Computed values

DFT-r2SCAN predicts that Na₃AlF₇ (space group P-1, triclinic) has a distance between the nearest aluminum and fluorine atoms of 1.80 Å, a nearest-neighbour F–F distance of 2.09 Å and a distance between the nearest sodium and fluorine atoms of 2.24 Å.